Calculated properties

| Compound | Space group | Theory | Result |
|---|---|---|---|
| Al₂NP | #156 | PET-OMat-S (machine-learned potential) | volume of the unit cell (12 atoms) 182.6 Å³ |
| Fe6Co2C | I4/mmm | r²SCAN | volume of the unit cell (18 atoms) 200.3 Å³; volume per atom 11.13 Å³ |
| rocksalt zinc sulphide | - | MACE-MPA-0 (machine-learned potential) | volume of the unit cell 132.1 Å³; number of atoms in the cell 8 |
| NbWTe₄ | #187 | optB86b-vdW | volume of the unit cell 156.0 Å³; number of atoms in the cell 6; volume per atom 26.01 Å³ |
| LaSH | #129 | PBE+D3 | volume of the unit cell (Z = 2) 106.2 Å³; volume per atom 17.70 Å³ |
| Ta₂ZrS₂Se₄ | #156 | DFT-LDA | volume of the unit cell 191.8 Å³; number of atoms in the cell 9; volume per atom 21.31 Å³ |
| cubic perovskite PZO | - | optB88-vdW | volume of the unit cell (5 atoms) 72.52 Å³ |
| SrGa₄O₇ | #15 | r²SCAN | volume of the unit cell (Z = 4) 683.0 Å³ |
| Sr₈BaLaZn₂ | #139 | vdW-DF2 | volume of the unit cell (24 atoms) 1106 Å³; volume per atom 46.07 Å³ |
| In₂GeO₂N₂ | #74 | r2SCAN+rVV10 | volume of the unit cell (Z = 4) 342.4 Å³ |
| gamma-CuBr | F-43m | GGA-PBEsol | volume of the unit cell 174.5 Å³; number of atoms in the cell 8 |
| Nb₂Ga₃ | #63 | GGA-PBEsol | volume of the unit cell 319.7 Å³; number of atoms in the cell 20 |
| Ca₂RhAgN | #123 | r²SCAN | volume of the unit cell 95.69 Å³; number of formula units Z 1 |
| Mn2NiZnC | P4/mmm | PET-OMat-S (machine-learned potential) | volume of the unit cell (Z = 1) 55.30 Å³ |
| CaAcGaO₄ | #107 | r²SCAN | volume of the unit cell (Z = 2) 187.6 Å³ |
| Ta₂MoFe₆ | #141 | r²SCAN | volume of the unit cell 480.2 Å³; number of formula units Z 4 |